Cd1 F6 Ni1 Rb2 (Fm-3m, #225); r²SCAN+U shifted to the HSE06 gap; direct absorption onset at α = 10 μm⁻¹ 7.60 eV; α_direct at λ = 589 nm 0.00 per μm; ideal PCE at 0.5 μm absorber thickness (direct transitions only) 0.0 %